Q: What does r²SCAN give for ScZrPt4Ga2 [P-6m2]?
A: The energy above hull is 6 meV/atom, the cohesive energy is 5.86 eV/atom, the states at Fermi level is 0.50 per eV per atom, the unenhanced Sommerfeld coefficient is 9.36 mJ/(mol K²), the density is 12.79 g/cm³ and the formation energy with spin-orbit coupling is -1.079 eV/atom.

Task: estimate the r²SCAN result for tetragonal ZrScSb [I4/mmm].
Answer: energy above hull 7 meV/atom, cohesive energy 4.92 eV/atom, states at Fermi level 1.08 per eV per atom, unenhanced Sommerfeld coefficient 7.62 mJ/(mol K²), density 6.19 g/cm³ and formation energy with spin-orbit coupling -0.835 eV/atom